Simulation summary

Task: estimate the GGA-PBEsol result for YMgGe (P63/mmc) (remark: without LO-TO splitting).
Answer: highest Γ-point phonon frequency 309 cm⁻¹